DFT results

Hf9Ta7N24 (space group P2)
functional: r²SCAN
density: 10.90 g cm⁻³
cohesion energy: 7.26 eV per atom

CrMnB2 (space group Amm2, orthorhombic)
functional: r²SCAN
density: 6.37 g cm⁻³
energy relative to the most stable decomposition products: 11 meV/atom
cohesion energy: 5.21 eV per atom
DOS at the Fermi level: 0.30 per eV per atom

K5Ni4Fe2O16 (space group P-3m1, trigonal)
functional: r²SCAN
density: 3.21 g cm⁻³
energy relative to the most stable decomposition products: 39 meV/atom
cohesion energy: 4.20 eV per atom
DOS at the Fermi level: 0.29 per eV per atom

KNbTe2 (space group R3m, rhombohedral)
functional: r2SCAN+rVV10
density: 5.77 g cm⁻³
energy relative to the most stable decomposition products: 36 meV/atom
cohesion energy: 3.97 eV per atom